Formula; Space group; Functional; Result
In3Lu5; P6_3/mcm; HSE06+D3; unit cell volume (Z = 2) 416.2 Å³
PdRhO2 delafossite; -; HISS+SOC; "unit cell volume (hexagonal axes, Z = 3) 141.7 Å³; volume per atom 11.81 Å³"